First-principles data

[r2SCAN+rVV10] cubic GaAs(100) covered by tetragonal BiOI(001): separation work = 0.337 J/m^2, minimum interfacial distance = 3.34 Å
[r2SCAN+rVV10] orthorhombic NbB(010) covered by monoclinic ZrTe₃(001): separation work = 2.65 J/m^2, minimum interfacial distance = 2.72 Å, contact potential across the interface = 0.93 eV